Computed values

Calculations on monoclinic CsGaP2 [P21] with r²SCAN yield a computed VBM–CBM gap of 2.0 eV.

With r2SCAN+rVV10, we obtain for trigonal Ni2GeTe5 [P3m1] an E_f of -0.2 eV atom⁻¹.

With r2SCAN+rVV10 shifted to the HSE06 gap, we obtain for monoclinic C24H26Cl14N4Si [C2/m] a long-wavelength refractive index of 1.71, a high-frequency dielectric constant of 2.93, an optical constant n at 589 nm of 1.74, a birefringence Δn at long wavelengths of 0.119, a birefringence Δn at 589 nm of 0.129 and an Abbe number of 31.

Calculations on AgZnCo4Se8 [F-43m] with r²SCAN yield a closest Co–Se contact distance of 2.36 Å, a closest Zn–Se contact distance of 2.45 Å and a closest Ag–Se contact distance of 2.52 Å.